r2SCAN+U run on CrVO4-type TiPO₄(110) surface finished: adsorption energy of H on an anion = -0.43 eV